DFT results

* hexagonal lanthanum sesquioxide in P-3m1, silicon dopant on an oxygen site (SiO) (6-fold site), 16.7% Si doping: HSE06 calculated widest gap near the Fermi level 1.367 eV, calculated gap between filled and empty levels 0.000 eV [measured: undoped La2O3 (P-3m1): band gap = 6.0 eV (indirect, approximate)]
* SnS2/HfS2 bilayer: r2SCAN+rVV10 with HSE06 band edges (remark: this method failed a lab check: barrier for holes) hole barrier from the lower sheet into the upper 0.504 eV
* CaBiCuS3 in P21/m, (10-1) surface, Ca-terminated, with S beneath: r²SCAN surface energy 0.5 J/m2
* NaLaSiS4 in P21: r²SCAN energy above hull 0.0 meV/atom, cohesive energy 4.69 eV/atom, density 3.12 g/cm³
* Sr2Ir(OH)8 in P21/c: r²SCAN electron mass (along a) 4.7 m_e, electron mass (normal to the ab plane) 39 m_e
* cubic rubidium calcium trifluoride: r2SCAN0 formation energy -3.8 eV/atom
* Tl2SbF5 in Cmcm: r2SCAN+rVV10 rms displacement at 298 K (Tl, a) 0.153 Å, rms displacement at 298 K (Tl, b) 0.157 Å, rms displacement at 298 K (Tl, c) 0.163 Å, rms displacement at 298 K (Sb, a) 0.127 Å, rms displacement at 298 K (Sb, b) 0.120 Å, rms displacement at 298 K (Sb, c) 0.135 Å
* MnCuAu6 in C2/m: r²SCAN states at Fermi level with spin-orbit coupling 0.33 per eV per atom